With SevenNet-0 (machine-learned potential), we obtain for NaCl-type BaSe a cell volume V (8 atoms) of 294.6 Å³. With HSE06+D3, we obtain for Sb4Te3S3 [#26] a cell volume V of 527.4 Å³ and a number of formula units Z of 2. Calculations on Cs3TlAs2 [#72] with r²SCAN+rVV10 yield a cell volume V (Z = 4) of 965.5 Å³ and a volume per atom of 40.23 Å³. Calculations on MgGaScSe2STe [#1] with PET-MAD-S 1.6 (machine-learned potential) yield a cell volume V of 197.3 Å³ and a number of formula units Z of 1. Calculations on YSc2InN [#123] with PET-MAD-S 1.6 (machine-learned potential) yield a cell volume V of 97.04 Å³ and a number of atoms in the cell of 5. Calculations on SnSbSe3 [#148] with HSE06+D3(BJ) yield a cell volume V (hexagonal axes) of 798.3 Å³, a number of formula units Z of 6 and a volume per atom of 26.61 Å³. Calculations on Sc2InN3 [#38] with r²SCAN yield a cell volume V of 1842 Å³ and a number of atoms in the cell of 144. With PBE0, we obtain for spinel CdCr2O4 a cell volume V (56 atoms) of 635.6 Å³ and a volume per atom of 11.35 Å³. Calculations on SnC3Si [R3m] with PBE yield a cell volume V (hexagonal axes) of 360.7 Å³ and a number of atoms in the cell of 30. With PET-OMat-S (machine-learned potential), we obtain for Ti2NbAl8 [#8] a cell volume V of 354.1 Å³ and a number of atoms in the cell of 22. Calculations on HfZrO4 [#12] with PBE yield a cell volume V of 346.8 Å³, a number of atoms in the cell of 24 and a volume per atom of 14.45 Å³. With PBE, we obtain for Hf(SeO3)2 [#14] a cell volume V of 304.2 Å³ and a number of atoms in the cell of 18. Calculations on MnZnTe2 [Pnnm] with LDA yield a cell volume V (Z = 2) of 161.6 Å³. With HISS, we obtain for La2NiCuC [#123] a cell volume V (Z = 1) of 103.2 Å³. Calculations on ilmenite-type MgSnO3 [R-3] with r²SCAN yield a cell volume V (hexagonal axes, Z = 6) of 338.7 Å³. Calculations on GaGe3 [#225] with PET-OMat-S (machine-learned potential) yield a cell volume V (Z = 4) of 309.4 Å³. With r²SCAN, we obtain for Rb3Lu2(AsO4)3 [#2] a cell volume V of 1225 Å³ and a number of atoms in the cell of 80. With r²SCAN, we obtain for HfNi4P2 [#136] a cell volume V (14 atoms) of 166.8 Å³. With PET-OMAD-S (machine-learned potential), we obtain for In2SSe2 [#44] a cell volume V (Z = 2) of 276.0 Å³. Calculations on Ho2PdO4 [Cmce] with r²SCAN+rVV10 yield a cell volume V (28 atoms) of 359.2 Å³ and a volume per atom of 12.83 Å³. Calculations on TiTa2O7 [#14] with r²SCAN+rVV10 yield a cell volume V (Z = 8) of 908.0 Å³. Calculations on CrB-type ScGa with r²SCAN+SOC yield a cell volume V of 159.3 Å³ and a number of atoms in the cell of 8. With r²SCAN, we obtain for RbYS2 [R3m] a cell volume V (hexagonal axes) of 330.3 Å³ and a number of atoms in the cell of 12. Calculations on Ba3SrS4 [Pm-3m] with PBE+D3 (remark: doubtful) yield a cell volume V of 245.7 Å³ and a number of atoms in the cell of 8.